First-principles data

DFT (r2SCAN) run on Pd₇Ge (space group Fm-3m) finished: unit cell volume = 474.6 Å³, number of formula units Z = 4, volume per atom = 14.83 Å³
revPBE run on ZrN (space group P6₃/mmc) finished: unit cell volume = 57.64 Å³, number of atoms in the cell = 4
r2SCAN+D4 run on ZrBi₃ (space group P2₁/m) finished: unit cell volume (Z = 12) = 1392 Å³
DFT-PBEsol run on AuAgCu₂In (space group R3m) finished: unit cell volume (hexagonal axes) = 239.8 Å³, number of atoms in the cell = 15
r2SCAN+rVV10 run on SmAgTe2 (space group P-421m) finished: unit cell volume = 243.9 Å³, number of atoms in the cell = 8
r2SCAN+SOC run on Sc₂Co (space group I4/mcm) finished: unit cell volume (Z = 4) = 221.6 Å³
DFT (r2SCAN) run on Cl4O3 (space group P-1) finished: unit cell volume = 315.6 Å³, number of atoms in the cell = 14
DFT-PBEsol run on CsKIn₂O₂ (space group P1) finished: unit cell volume (6 atoms) = 149.7 Å³
MACE-MPA-0 (machine-learned potential) run on ReSSe (space group F-43m) finished: unit cell volume (Z = 16) = 932.0 Å³
DFT (r2SCAN) run on LiF·2H2O (space group Pna21) finished: unit cell volume = 277.4 Å³, number of formula units Z = 4
DFT-PBEsol run on Ge8S3Se5 (space group C2/m) finished: unit cell volume = 659.9 Å³, number of atoms in the cell = 32
r2SCAN+rVV10 run on HgCdO2 (space group Pmma) finished: unit cell volume = 109.6 Å³, number of atoms in the cell = 8, volume per atom = 13.70 Å³
r2SCAN+SOC run on CaYAg2Ga4 (space group Amm2) finished: unit cell volume = 313.1 Å³, number of formula units Z = 2
DFT (r2SCAN) run on Y2Ni6B (space group Fm-3m) finished: unit cell volume = 469.8 Å³, number of atoms in the cell = 36
DFT (r2SCAN) run on HfMoSn₂S₈ (space group C2/m) finished: unit cell volume (Z = 2) = 552.8 Å³
hybrid DFT (HSE06) run on ThRh₂Ge₂ (space group I4/mmm) finished: unit cell volume (10 atoms) = 178.9 Å³
DFT (r2SCAN) run on GaNbO₄ (space group F-43m) finished: unit cell volume = 601.9 Å³, number of formula units Z = 4
HSE06+D3(BJ) run on Hf₃SeS₅ (space group R3) finished: unit cell volume (hexagonal axes) = 585.9 Å³, number of formula units Z = 3
r2SCAN+rVV10 run on BaSb8 (space group P4/mmm) finished: unit cell volume (9 atoms) = 285.4 Å³
DFT (r2SCAN) run on LiCdPuO₅ (space group C2/c) finished: unit cell volume = 450.9 Å³, number of formula units Z = 4
rev-vdW-DF2 run on 4H-SnS₂ finished: unit cell volume (6 atoms) = 138.9 Å³
r2SCAN+rVV10 run on Cs3PdPb5Te (space group P21/m) finished: unit cell volume = 817.8 Å³, number of atoms in the cell = 20, volume per atom = 40.89 Å³
MACE-MPA-0 (machine-learned potential) run on CuAlH₄ (space group Cmmm) finished: unit cell volume = 100.9 Å³, number of atoms in the cell = 12
TM run on LuGaB₂O₆ (space group R-3) finished: unit cell volume (hexagonal axes, Z = 3) = 299.0 Å³